- CoRuS4 (P21/c): r²SCAN nearest neighbours (S–S) 2.10 Å, nearest neighbours (Co–S) 2.31 Å, nearest neighbours (Ru–S) 2.35 Å
- Cd1 Mg1 O4 Pb1 (P4_122): r2SCAN+rVV10 shear modulus 43 GPa, Young's modulus 117 GPa
- Ge2 Li2 Nb1 Os2 V1 (P-4m2): r2SCAN shifted to the HSE06 gap refractive index at 589 nm (across c) 4.70, refractive index at 589 nm (along c) 5.75
- ordered Cd0.25Zn0.75O (Pmn2_1): r²SCAN (remark: signs depend on the cell's orientation) piezoelectric stress coefficient (e15) 0.53 C/m², piezoelectric stress coefficient (e24) 0.54 C/m², piezoelectric stress coefficient (e31) 0.65 C/m², piezoelectric stress coefficient (e32) 0.66 C/m², piezoelectric stress coefficient (e33) -1.35 C/m²
- Ag2 Cd1 S4 Si1 (Pc): derived from HSE06, and from the study of doping limits (r2SCAN, against HSE06's band edges) span between the two doping limits 1.21 eV
- Nb1 P2 Ru3 (Pmc2_1): r²SCAN volume 13.6 Å³/atom
- Ta2 V3 W1 (R-3m): r2SCAN+SOC density of states within about 0.4 eV of the Fermi level 0.664 states/eV per atom
- AlOF (aluminum oxyfluoride) (Pmn2_1): r²SCAN magnetic moment 0.00 μB/atom